Zr3RhPt2Al3 (P-62m)
functional: r2SCAN
principal EFG component Vzz at the Zr site: 3.78 ×10²¹ V/m²
(Vxx − Vyy)/Vzz at the Zr site: 0.54
magnitude of CQ(Zr): 16.1 MHz
Zr NQR frequency ν_NQR (highest line): 4.60 MHz
principal EFG component Vzz at the Rh site: 5.72 ×10²¹ V/m²
(Vxx − Vyy)/Vzz at the Rh site: 0.00

Mg2CdTe3 (Cc)
functional: r²SCAN+rVV10 and r²SCAN
conduction-band Fröhlich electron–phonon coupling constant: 0.514
electron-polaron binding energy Eb: 14 meV
electron-polaron mass m_pol: 0.19 m₀
Fröhlich α (holes): 1.13
binding energy E_pol of a hole polaron: 32 meV
hole polaron effective mass: 0.99 m₀

Fe2MoO4 (C2/m)
functional: r²SCAN+U
rms displacement of O along the a axis at 298 K: 0.078 angstrom
√⟨u_b²⟩ of O at 298 K: 0.078 angstrom
rms thermal displacement of O atoms parallel to c at 298 K: 0.076 angstrom

Ca2Pd2Si (Fdd2), neutral Si monovacancy, simulation box of 30 atoms
functional: r2SCAN
mean outward relaxation of the nearest neighbours around the defect: 0.006 angstrom
greatest distance moved by any host atom: 0.080 angstrom

S-for-Si substitution at the TiSi2(111)/Si(001) interface, TiSi2 in the C54 phase, incorporated dose: 1.12x10^14 at/cm2
functional: r2SCAN
remark: a lone dopant may differ; an idealized interface; this method failed its lab check
site energy w.r.t. the main interface site (substitutional, bulk-like Si): 1.83 eV
energy at the substitutional site in the seventh Si atomic layer relative to the main interface site: 2.13 eV
energy at the substitutional site in the third Si atomic layer relative to the main interface site: 0.68 eV
energy difference, interfacial interstitial minus principal interface site: 0.03 eV
ΔE vs. main interface site (Si site, atomic layer 1 of Si): 0.06 eV
site preference energy relative to the main interface site, Si-substitutional, first atomic layer of C54-TiSi2: 0.09 eV

TaPt3 (Pmmn), Ta 4f level, reference: tantalum, in space group 229
functional: r2SCAN
core-electron binding energy (CEBE) measured from the Fermi level: 23.67 eV
XPS chemical shift: 2.07 eV
initial-state contribution to the binding energy shift: 2.02 eV
BE shift due to core-hole screening: 0.04 eV

BaIr2Zn2B (P4/mmm)
functional: r2SCAN
mean Ba Bader volume: 24.5 Å^3
mean Ir Bader volume: 20.3 Å^3
mean Zn Bader volume: 16.2 Å^3
mean B Bader volume: 8.2 Å^3

Mo (Ibam)
functional: PBEsol
electronic DOS in a window of about ±0.2 eV centered on the Fermi energy: 1.063 states/eV per atom